Simulation summary

compound & symmetry & theory & result \\
\hline
LaSc5Sb6 & C2/m & r2SCAN+rVV10 & bulk modulus B0 68 GPa \\
orthorhombic Fe6Co6NiPd & Amm2 & BEEF-vdW & calculated bandgap energy 0.00 eV \\